Simulation summary

Crystal & Space group & Case & Method & Remark & Result \\
\hline
SrAl2GeO6 & C2/c & conduction-band electrons & HSE06 + spin-orbit coupling & - & absolute Seebeck coefficient S(T = 300 K) at doping level N = 1e+18 cm⁻³ -387 uV/K; absolute Seebeck coefficient S(T = 300 K) at doping level N = 1e+19 cm⁻³ -198 uV/K; absolute Seebeck coefficient S(T = 300 K) at doping level N = 1e+20 cm⁻³ -60 uV/K \\
defect chalcopyrite ZnGa2Te4 & - & conduction-band electrons & r2SCAN + spin-orbit coupling & - & absolute Seebeck coefficient S(T = 300 K) at doping level N = 1e+18 cm⁻³ -424 uV/K; absolute Seebeck coefficient S(T = 300 K) at doping level N = 1e+19 cm⁻³ -243 uV/K; absolute Seebeck coefficient S(T = 300 K) at doping level N = 1e+20 cm⁻³ -115 uV/K; absolute Seebeck coefficient S(T = 300 K) at doping level N = 1e+21 cm⁻³ -43 uV/K \\
HfO2 & Pbca & electrons & HSE06 + spin-orbit coupling & - & absolute Seebeck coefficient S(T = 300 K) at doping level N = 1e+18 cm⁻³ -538 uV/K; absolute Seebeck coefficient S(T = 300 K) at doping level N = 1e+19 cm⁻³ -342 uV/K; absolute Seebeck coefficient S(T = 300 K) at doping level N = 1e+20 cm⁻³ -160 uV/K; absolute Seebeck coefficient S(T = 300 K) at doping level N = 1e+21 cm⁻³ -58 uV/K \\
Cs2H6TeO6Cl2 & P21/c & holes & r2SCAN + spin-orbit coupling & The holes are so heavy that they may hop rather than move in bands, which the calculation assumes & absolute Seebeck coefficient S(T = 300 K) at doping level N = 1e+18 cm⁻³ 762 uV/K; absolute Seebeck coefficient S(T = 300 K) at doping level N = 1e+19 cm⁻³ 564 uV/K; absolute Seebeck coefficient S(T = 300 K) at doping level N = 1e+20 cm⁻³ 365 uV/K; absolute Seebeck coefficient S(T = 300 K) at doping level N = 1e+21 cm⁻³ 165 uV/K \\
BiSb3Te6 & R3m & conduction-band electrons & HSE06 + spin-orbit coupling & - & absolute Seebeck coefficient S(T = 300 K) at doping level N = 1e+18 cm⁻³ -92 uV/K; absolute Seebeck coefficient S(T = 300 K) at doping level N = 1e+19 cm⁻³ -143 uV/K; absolute Seebeck coefficient S(T = 300 K) at doping level N = 1e+20 cm⁻³ -52 uV/K \\
Bi3AsSe3 & P21/m & holes & r2SCAN + spin-orbit coupling & The undoped crystal's own electrons and holes change the coefficient by 10 μV/K or more up to 10¹⁹ per cm³ at 300 K, up to 10²⁰ at 600 K and up to 10²⁰ at 900 K, and the second set's often at heavier doping and lower temperature too. Those values, of which some even have their sign reversed, hang on the gap, and on giving electrons and holes the same relaxation time. r2SCAN usually makes a gap too narrow. HSE06 gives these bands a gap of 0.04 eV & absolute Seebeck coefficient S(T = 300 K) at doping level N = 1e+18 cm⁻³ 51 uV/K; absolute Seebeck coefficient S(T = 300 K) at doping level N = 1e+19 cm⁻³ 150 uV/K; absolute Seebeck coefficient S(T = 300 K) at doping level N = 1e+20 cm⁻³ 79 uV/K; absolute Seebeck coefficient S(T = 300 K) at doping level N = 1e+21 cm⁻³ 42 uV/K \\
Ca3AsBr3 & Pm-3m & electrons & r2SCAN + spin-orbit coupling & - & absolute Seebeck coefficient S(T = 300 K) at doping level N = 1e+18 cm⁻³ -520 uV/K; absolute Seebeck coefficient S(T = 300 K) at doping level N = 1e+19 cm⁻³ -324 uV/K; absolute Seebeck coefficient S(T = 300 K) at doping level N = 1e+20 cm⁻³ -144 uV/K; absolute Seebeck coefficient S(T = 300 K) at doping level N = 1e+21 cm⁻³ -42 uV/K \\
Ba3Ti3O6(BO3)2 & P-62m & conduction-band electrons & r2SCAN + spin-orbit coupling & - & absolute Seebeck coefficient S(T = 300 K) at doping level N = 1e+18 cm⁻³ -546 uV/K; absolute Seebeck coefficient S(T = 300 K) at doping level N = 1e+19 cm⁻³ -350 uV/K; absolute Seebeck coefficient S(T = 300 K) at doping level N = 1e+20 cm⁻³ -172 uV/K; absolute Seebeck coefficient S(T = 300 K) at doping level N = 1e+21 cm⁻³ -45 uV/K \\
CuS2F & C2221 & conduction-band electrons & HSE06 + spin-orbit coupling & - & absolute Seebeck coefficient S(T = 300 K) at doping level N = 1e+18 cm⁻³ -2 uV/K; absolute Seebeck coefficient S(T = 300 K) at doping level N = 1e+19 cm⁻³ -2 uV/K; absolute Seebeck coefficient S(T = 300 K) at doping level N = 1e+20 cm⁻³ -3 uV/K; absolute Seebeck coefficient S(T = 300 K) at doping level N = 1e+21 cm⁻³ -10 uV/K \\
Li8SnO6 & R-3 & holes & HSE06 + spin-orbit coupling & - & absolute Seebeck coefficient S(T = 300 K) at doping level N = 1e+18 cm⁻³ 780 uV/K; absolute Seebeck coefficient S(T = 300 K) at doping level N = 1e+19 cm⁻³ 582 uV/K; absolute Seebeck coefficient S(T = 300 K) at doping level N = 1e+20 cm⁻³ 384 uV/K; absolute Seebeck coefficient S(T = 300 K) at doping level N = 1e+21 cm⁻³ 192 uV/K \\
BaIn2O4 & Pnma & electrons & HSE06 + spin-orbit coupling & - & absolute Seebeck coefficient S(T = 300 K) at doping level N = 1e+18 cm⁻³ -329 uV/K; absolute Seebeck coefficient S(T = 300 K) at doping level N = 1e+19 cm⁻³ -148 uV/K; absolute Seebeck coefficient S(T = 300 K) at doping level N = 1e+20 cm⁻³ -42 uV/K \\
Al10Si2O19 & Pm & conduction-band electrons & HSE06 + spin-orbit coupling & - & absolute Seebeck coefficient S(T = 300 K) at doping level N = 1e+18 cm⁻³ -431 uV/K; absolute Seebeck coefficient S(T = 300 K) at doping level N = 1e+19 cm⁻³ -239 uV/K; absolute Seebeck coefficient S(T = 300 K) at doping level N = 1e+20 cm⁻³ -81 uV/K \\
ScAlCO & R-3m & holes & HSE06 + spin-orbit coupling & - & absolute Seebeck coefficient S(T = 300 K) at doping level N = 1e+18 cm⁻³ 546 uV/K; absolute Seebeck coefficient S(T = 300 K) at doping level N = 1e+19 cm⁻³ 349 uV/K; absolute Seebeck coefficient S(T = 300 K) at doping level N = 1e+20 cm⁻³ 156 uV/K; absolute Seebeck coefficient S(T = 300 K) at doping level N = 1e+21 cm⁻³ 23 uV/K \\
beta-AgVO3 & Cm & holes & r2SCAN + spin-orbit coupling & The holes are so heavy that they may hop rather than move in bands, which the calculation assumes & absolute Seebeck coefficient S(T = 300 K) at doping level N = 1e+18 cm⁻³ 763 uV/K; absolute Seebeck coefficient S(T = 300 K) at doping level N = 1e+19 cm⁻³ 564 uV/K; absolute Seebeck coefficient S(T = 300 K) at doping level N = 1e+20 cm⁻³ 365 uV/K; absolute Seebeck coefficient S(T = 300 K) at doping level N = 1e+21 cm⁻³ 159 uV/K \\
luzonite Ga0.75Al0.25As & P-43m & holes & r2SCAN + spin-orbit coupling & - & absolute Seebeck coefficient S(T = 300 K) at doping level N = 1e+18 cm⁻³ 454 uV/K; absolute Seebeck coefficient S(T = 300 K) at doping level N = 1e+19 cm⁻³ 262 uV/K; absolute Seebeck coefficient S(T = 300 K) at doping level N = 1e+20 cm⁻³ 110 uV/K; absolute Seebeck coefficient S(T = 300 K) at doping level N = 1e+21 cm⁻³ 42 uV/K \\
Ca2Ga2Se2S3 & P-3m1 & holes & HSE06 + spin-orbit coupling & - & absolute Seebeck coefficient S(T = 300 K) at doping level N = 1e+18 cm⁻³ 517 uV/K; absolute Seebeck coefficient S(T = 300 K) at doping level N = 1e+19 cm⁻³ 321 uV/K; absolute Seebeck coefficient S(T = 300 K) at doping level N = 1e+20 cm⁻³ 154 uV/K; absolute Seebeck coefficient S(T = 300 K) at doping level N = 1e+21 cm⁻³ 35 uV/K \\